crystal	space group	functional	remark	result
tetragonal TlZn4Cu5	P4/mmm	PET-OMAD-S (machine-learned potential)	-	elastic constant C11 108.7 GPa; elastic constant C12 105.7 GPa; elastic constant C13 84.73 GPa; elastic constant C33 114.5 GPa; elastic constant C44 -2.95 GPa
tetragonal RuSrBa2S6	I4/m	DFT (PBEsol)	doubtful: the cell is unstable against strain in DFT	elastic constant C11 59.95 GPa; elastic constant C12 97.73 GPa; elastic constant C13 29.22 GPa; elastic constant C33 123.9 GPa; elastic constant C44 11.35 GPa
rhombohedral GaScRb2Br6	R-3	vdW-DF3-opt1	doubtful: the cell is unstable against strain in DFT	elastic constant C11 29.81 GPa; elastic constant C12 23.73 GPa; elastic constant C13 15.45 GPa; elastic constant C33 21.05 GPa; elastic constant C44 -5.70 GPa
tetragonal ZnCo2Y3	P4/mmm	DFT (PBEsol)	doubtful	elastic constant C11 152.4 GPa
CsNiS2	R-3m	PET-OMat-S (machine-learned potential)	-	elastic constant C11 49.96 GPa; elastic constant C12 65.31 GPa; elastic constant C13 34.02 GPa; elastic constant C33 89.44 GPa; elastic constant C44 -0.55 GPa; maximum zone-centre phonon frequency ω_max of the modelled cell 263.4 cm-1
hexagonal W5B21	P63/m	r2SCANh	perhaps far from converged in the k-mesh; in the model cell's axes, which needn't be the real crystal's	elastic constant C11 660 GPa; elastic constant C12 109 GPa; elastic constant C13 149 GPa; elastic constant C33 576 GPa; elastic constant C44 275 GPa; elastic constant C66 276 GPa